{"formula": "fcc La", "sg": "Fm-3m", "case": "+2% biaxial strain in the (001) plane, other dimensions held", "xc": "DFT-PBE", "remark": "doubtful", "strain energy E_s [meV/atom]": 4.499}